Calculated properties

Compound & Symmetry & Theory & Remark & Result \\
\hline
Sc3FeAl3Sn2 & P-62m & r2SCAN + SOC & - & anisotropy constant K 0.043 MJ/m³; MCA energy 0.046 meV per magnetic atom \\
hexagonal Hf6MnSb2 & #189 & r2SCAN + SOC & - & anisotropy constant K 2.49 MJ/m³; MCA energy 2.9 meV per magnetic atom \\
tetragonal W2FeIr9 & #123 & r2SCAN + SOC & - & anisotropy constant K 1.63 MJ/m³; MCA energy 1.7 meV per magnetic atom \\
tetragonal Fe15GaGe4 & #123 & r2SCAN + SOC & - & anisotropy constant K 0.090 MJ/m³; MCA energy 0.0092 meV per magnetic atom; magnetocrystalline anisotropy field μ₀H_A 0.12 T; κ (magnetic hardness) 0.18; theoretical maximum energy product 168 kJ/m³; spin part of the magnetisation 1.83 T \\
tetragonal MnAu6Al & #139 & r2SCAN + SOC & - & anisotropy constant K -2.58 MJ/m³; MCA energy -2.2 meV per magnetic atom; spin part of the magnetisation 0.36 T \\
tetragonal Cs2WBr2F4 & #139 & r2SCAN + SOC & may be wrong, to judge by measurements & anisotropy constant K -18.4 MJ/m³; MCA energy -26 meV per magnetic atom \\
rhombohedral Ni4Pt3 & #146 & r2SCAN + SOC & - & anisotropy constant K -0.46 MJ/m³; MCA energy -0.065 meV per magnetic atom; spin part of the magnetisation 0.58 T \\
trigonal Nb3Fe5Co3Al & #156 & r2SCAN + SOC & - & anisotropy constant K -1.27 MJ/m³; MCA energy -0.16 meV per magnetic atom; spin part of the magnetisation 1.03 T \\
orthorhombic CoRhGe2 & #26 & r2SCAN + SOC & - & anisotropy constant K 0.46 MJ/m³; MCA energy 0.16 meV per magnetic atom \\
hexagonal Mo2Co3Ga & #194 & r2SCAN + SOC & - & anisotropy constant K -2.01 MJ/m³; MCA energy -0.32 meV per magnetic atom; spin part of the magnetisation 0.93 T \\
hexagonal FeCoP & #189 & r2SCAN + SOC & - & anisotropy constant K -0.83 MJ/m³; MCA energy -0.083 meV per magnetic atom; spin part of the magnetisation 0.76 T \\
cubic Sr2FeTaO6 & #225 & r2SCAN + SOC & - & anisotropy constant K -0.058 MJ/m³; MCA energy -0.046 meV per magnetic atom \\